Simulation summary

[PET-OMat-S (machine-learned potential)] monoclinic HfPt3Si4 (Pm, monoclinic): conventional cell volume = 131.7 Å³, number of atoms in the cell = 8
[DFT-PBEsol] rhombohedral Li2NbVF6 (R3, rhombohedral) (remark: doubtful): conventional cell volume (hexagonal axes) = 306.8 Å³, number of formula units Z = 3
[SevenNet-l3i5 (machine-learned potential)] orthorhombic BaPbZr2O6 (Pmm2, orthorhombic): conventional cell volume (10 atoms) = 153.7 Å³, volume per atom = 15.37 Å³
[r²SCAN+SOC] hexagonal Cs4Na2PAs (P-6m2, hexagonal): conventional cell volume = 319.0 Å³, number of formula units Z = 1